Computed values

monoclinic NaPbBiO3 [P21/m, no. 11]
functional: r²SCAN+SOC
r2SCAN+SOC band gap: 2.36 eV

triclinic C8H9N3O [P-1, no. 2]
functional: HSE06
theoretical energy band gap: 2.99 eV

rhombohedral CaTi4(AsO4)6 [R-3, no. 148]
functional: r2SCAN
bandgap (r2SCAN, SOC not included): 3.54 eV

rhombohedral Ba8Te4Se3S [R-3m, no. 166], at 600 kelvin
functional: r²SCAN+rVV10
phonon thermal conductivity along the a axis: 1.7 W/mK
κ_L along b: 1.7 W/mK
lattice part of the thermal conductivity along c: 2.1 W/mK

Si [Fd-3m], Hf migration by the interstitial mechanism, diamond-cubic, charge +1, unpaired electrons: 3
functional: HSE06
remark: If the spin changes on the way, to 1 unpaired electrons, the barrier in r2SCAN could be as low as 2.18 eV; If the spin changes on the way, to 1 unpaired electrons, the barrier in HSE06 could be as low as 2.21 eV
barrier to long-range migration in three dimensions: 2.56 eV

monoclinic Ba3Pt3Zn [C2/m, no. 12]
functional: r2SCAN
formation energy: -0.78 eV/atom

monoclinic YIn3S6 [P21/m, no. 11], In self-interstitial
functional: r²SCAN with HSE06 band edges
remark: further charges may be stable
number of unpaired electrons (q = +3): 0.00
number of unpaired electrons (q = +2): 1
number of unpaired electrons (q = +1): 0.00

ZnSe [P63/mmc]
functional: LDA
density of states within about 0.2 eV of the Fermi energy: 0.166 states/eV per atom
avg. Fermi velocity v_F: 3.798 10⁵ m/s
energy difference ΔE with respect to the wurtzite phase: 272.4 meV per atom

tetragonal NaTlCdF6 [P42nm, no. 102]
functional: r2SCAN
electron DOS effective mass: 0.58 m0
conduction-band effective DOS at 300 K: 1.1e+19 cm⁻³
energy of the next conduction band above the lowest one: 0.94 eV
m_h*: 3.1 m0
DOS effective mass m*_DOS (holes): 12 m0
effective density of states in the valence band at 300 K: 9.9e+20 cm⁻³

CdGeAs2(100) [I-42d]/CdSnP2(100) [I-42d] heterostructure, fit 3
functional: r²SCAN+rVV10
remark: not checked against measurements
hole barrier from CdGeAs2 into CdSnP2: 0.36 eV
electron barrier from CdSnP2 into CdGeAs2: -0.36 eV

Ca2GeS4 [Pnma]
functional: r2SCAN
V/N: 25.4 A^3/atom

orthorhombic Na4InI5 [Immm, no. 71]
functional: PET-MAD-S 1.6 (machine-learned potential)
V/N: 34.9 A^3/atom